Computed values

At the r2SCAN, quasi-harmonic to first order, at constant pressure, with the electrons' part, if any level, BeB2O4 (R-3, rhombohedral) shows a heat capacity at constant pressure at 300 K (r2SCAN) of 80.5 J/(mol K).

According to PBEsol+DMFT, the Co2BaGe2 (100) surface (I4/mmm, tetragonal) (4.0 Å film) has an electronic specific heat coefficient of 15.675 mJ/(mol K²).

At the DFT (r2SCAN) level, α-LiSiON shows a lattice vibrational entropy at 50 K of 0.8 J/(mol K), a lattice vibrational entropy at 100 K of 5.6 J/(mol K), a lattice vibrational entropy at 200 K of 24.8 J/(mol K), a lattice vibrational entropy at 298 K of 45.2 J/(mol K), a lattice vibrational entropy at 600 K of 97.2 J/(mol K) and a lattice vibrational entropy at 1000 K of 143.6 J/(mol K).

At the r2SCAN+rVV10 level, PdGeSe3 (C2/m) shows an isochoric molar heat capacity at 50 K of 42.0 J/(mol K), an isochoric molar heat capacity at 100 K of 79.5 J/(mol K), an isochoric molar heat capacity at 200 K of 109.0 J/(mol K), an isochoric molar heat capacity at 298 K of 117.0 J/(mol K), an isochoric molar heat capacity at 600 K of 122.5 J/(mol K) and an isochoric molar heat capacity at 1000 K of 124.0 J/(mol K).